Simulation summary

Re2MoTe6 (#187) was studied in DFT-LDA, where its volume of the conventional unit cell equals 225.9 Å³ and its number of atoms in the cell equals 9.

Within optB88-vdW, Cs2Ag2Cd2Te3Se (#5) is found to have a conventional cell volume of 670.7 Å³ and a number of formula units Z of 2.